Computed values

DFT-PBEsol gives Ba6Zn6Ge3Sn2Si (P-62m, hexagonal) a volume of the unit cell of 503.1 Å³, a number of formula units Z of 1 and a volume per atom of 27.95 Å³.

DFT-r2SCAN predicts that KMg4P3 (P4/mmm, tetragonal) has a unit cell volume (8 atoms) of 190.0 Å³.

HSE06+D3 predicts that N (P-1) has a unit cell volume (4 atoms) of 84.13 Å³.

DFT-PBE predicts that ZnAl2SiN4 (Pm, monoclinic) has a cell volume V of 85.29 Å³ and a number of formula units Z of 1.

PET-OMat-S (machine-learned potential) gives Hf3Zr2MnGaSb2 (Amm2, orthorhombic) a conventional cell volume (Z = 2) of 383.4 Å³.

DFT-r2SCAN predicts that Mg2Pt2Al (I4/mmm, tetragonal) has a conventional cell volume (10 atoms) of 159.6 Å³.

PET-MAD-S 1.6 (machine-learned potential) predicts that Pb3HgSe2Te2 (R3m) has a cell volume (hexagonal axes, 24 atoms) of 738.9 Å³.

RPBE gives CaSi2B2O8 (Pnma) a volume of the unit cell of 581.9 Å³ and a number of atoms in the cell of 52.